Simulation summary

Pb2AsTe4 in C2/m was studied in r2SCAN+rVV10, where its total magnetic moment per formula unit equals 0.00 μB. Within DFT (r2SCAN), wurtzite-derived Zn2PN3 is found to have a net moment of 0.00 μB/formula unit. Mg3MoN4 in P-43m was studied in DFT (r2SCAN), where its magnetic moment equals 0.00 μB per formula unit. Within r2SCAN+D4, Bi3SbS6 in Cm is found to have a total magnetic moment of 0.00 μB per formula unit.